{"compound": "amorphous Zr64Cu36", "method": "DFT (r2SCAN)", "remark": "a learned potential made the glass", "mass per unit volume [g/cc]": 7.09}
{"compound": "NaV2O6H", "space_group": "C2/c", "method": "DFT (r2SCAN)", "hole band mass in a direction inclined at 17° to [001] [mₑ]": 10, "hole effective mass at 17° from the normal to the bc plane [mₑ]": 16, "hole effective mass along the b axis [mₑ]": 20}
{"compound": "C4H9Cl2N3Pt", "space_group": "C2/c", "method": "r2SCAN+rVV10", "1s-projected electron count per H site in the occupied bands": 0.6, "hydrogen 1s band centre (filled states only, valence band top at zero) [eV]": -6.32, "3p-projected electron count per Cl site in the occupied bands": 5.5, "chlorine 3p band centre (filled states only, valence band top at zero) [eV]": -2.40}
{"compound": "SrAl2Sb2O7", "space_group": "R32", "method": "DFT (r2SCAN)", "position of the strongest Raman peak [cm-1]": 436, "percentage of the total Raman spectral area in the strongest line": 21, "differential Raman cross section per unit volume of the strongest line [×10⁻⁹ per cm per sr]": 110, "total Raman scattering efficiency [×10⁻⁹ per cm per sr]": 520, "average high-frequency dielectric constant ε∞": 3.30}
{"compound": "lithium cobalt oxide Li6CoO4", "space_group": "P42/nmc", "method": "r2SCAN+U", "O quadrupolar coupling constant CQ (absolute value) [MHz]": 1.63, "highest zero-field quadrupole resonance frequency of the O nuclei [MHz]": 0.486}
{"compound": "GaP(110)/RbNdSe2(10-14)", "method": "r2SCAN+rVV10", "W_sep [J/m2]": 0.36, "shortest film–substrate distance [angstrom]": 2.56, "dipole potential step across the interface [eV]": 1.07}
{"compound": "Sc5Pd3", "space_group": "P63/mcm", "method": "DFT (r2SCAN)", "reflectance at a wavelength of 450 nm [%]": 40, "reflectance at a wavelength of 550 nm [%]": 52, "reflectance at a wavelength of 633 nm [%]": 59, "reflectance at a wavelength of 650 nm [%]": 59}
{"compound": "intermetallic NiRh14Al", "space_group": "P4/mmm", "method": "DFT (r2SCAN)", "3d-projected electron count per Ni site in the occupied bands": 8.7, "band center ε_3d − EF of occupied Ni states [eV]": -2.08, "4d-projected electron count per Rh site in the occupied bands": 8.2, "band center ε_4d − EF of occupied Rh states [eV]": -3.05, "3p-projected electron count per Al site in the occupied bands": 2.1, "band center ε_3p − EF of occupied Al states [eV]": -4.06}
{"compound": "Ni2Pd5", "space_group": "I4/mmm", "method": "DFT (r2SCAN)", "d ln M/d ln V": 0.60, "bulk modulus B [GPa]": 189}
{"compound": "strontium copper antimonide Sr3Cu2Sb4", "space_group": "C2/m", "method": "r2SCAN+rVV10", "interband ε2 at 3 eV": 12, "interband ε2 at 5 eV": 6.7}
{"compound": "lithium plutonium fluoride Li2PuF6", "space_group": "P-31m", "method": "DFT (r2SCAN)", "magnitude of the Pu spin magnetic moment with spin-orbit coupling [μ_B]": 3.36, "net spin moment μS from a spin-orbit calculation [μB per formula unit]": 3.84}
{"compound": "Sr2SbBr", "space_group": "I41/amd", "method": "DFT-PBEsol", "atomic volume [Å³ per atom]": 34.9}
{"compound": "C17H14N4OS", "space_group": "P-1", "method": "r2SCAN+rVV10", "electron effective mass at 20° from c* [mₑ]": 2.0, "electron effective mass along an axis tilted 18 degrees from [110] [mₑ]": 3.7, "electron effective mass along an axis tilted 17 degrees from [1−11] [mₑ]": 45}
{"compound": "cesium chromium chloride Cs2CrCl6", "space_group": "P63mc", "method": "r2SCAN+U+rVV10", "μ0M [T]": 0.092}
{"compound": "intermetallic LaSn", "space_group": "Cmmm", "method": "DFT (r2SCAN)", "interband ε2 at 0.5 eV": 39, "interband ε2 at 0.75 eV": 40, "interband ε2 at 1 eV": 30, "interband ε2 at 1.25 eV": 28, "interband ε2 at 1.5 eV": 28, "interband ε2 at 2 eV": 24}
{"compound": "Co5Al4Si", "space_group": "P4/mmm", "method": "r2SCAN with spin–orbit coupling", "spin magnetization [T]": 0.18}